Simulation summary

rev-vdW-DF2 gives ReAg2Cl6 (R-3) (remark: other calculations of this phase find no net moment) a magnetic moment of 3.00 μB/formula unit. TM gives RhNi2Cr (#123) a magnetic moment of 1.42 μB/formula unit. HSE06 hybrid DFT predicts that BeSiB2N4 (#31) has a magnetic moment of 0.00 μB/formula unit. DFT-LDA predicts that MnNbGe (#189) (remark: other calculations of this phase find no net moment) has a magnetic moment of 0.57 μB/formula unit. r2SCAN+rVV10 predicts that Cd2TcI8 (C2/m) has a magnetic moment of 0.00 μB/formula unit. r2SCAN+rVV10 predicts that Bi3SnAs6 (#160) has a magnetic moment of 0.00 μB/formula unit. vdW-DF-cx predicts that SmLiSi (#189) (remark: 4f moments left out) has a magnetic moment of 0.00 μB/formula unit. r2SCAN meta-GGA predicts that Ba2EuNbO6 (C2/m) has a magnetic moment of 6.0 μB/formula unit. r2SCAN+rVV10 gives Cu2Bi3Sb3O14 (#166) (remark: the magnetic order is undecided) a magnetic moment of 2.00 μB/formula unit. rev-vdW-DF2 gives ScKrF3 (#221) a magnetic moment of 0.00 μB/formula unit. r2SCAN+U gives FeAsO4 (#60) a magnetic moment of 0.00 μB/formula unit. r2SCAN meta-GGA predicts that NiFeAcGe2 (#119) has a magnetic moment of 0.00 μB/formula unit. rev-vdW-DF2 gives NiCoMn2Ge2 (#187) (remark: other calculations of this phase find no net moment) a magnetic moment of 5.69 μB/formula unit. r2SCAN+rVV10 predicts that Ga4In2S9 (#118) has a magnetic moment of 0.00 μB/formula unit. rev-vdW-DF2 predicts that NiAgBa2Sb2 (#187) has a magnetic moment of 0.22 μB/formula unit. r2SCAN+U+rVV10 gives NiSb3O6 (#13) a magnetic moment of 0.00 μB/formula unit. r2SCAN+rVV10 predicts that Ru4ThK2Si2P2 (#139) has a magnetic moment of 0.00 μB/formula unit. HSE06 hybrid DFT predicts that NaMoO3F (Pc) has a magnetic moment of 0.00 μB/formula unit. r2SCAN meta-GGA predicts that HgAuPtIrZr2 (#38) has a magnetic moment of 0.00 μB/formula unit. MS-B86bl gives NiAgCo4 (#187) (remark: another spin order may be lower) a magnetic moment of 7.68 μB/formula unit. HSE06 hybrid DFT predicts that MgPH (#11) has a magnetic moment of 0.00 μB/formula unit. r2SCAN+rVV10 gives HgBrCl (Pnma) a magnetic moment of 0.00 μB/formula unit. r2SCANh predicts that BPS3 (#146) has a magnetic moment of 0.00 μB/formula unit. r2SCAN meta-GGA predicts that EuLaLiS3 (#12) has a magnetic moment of 0.00 μB/formula unit.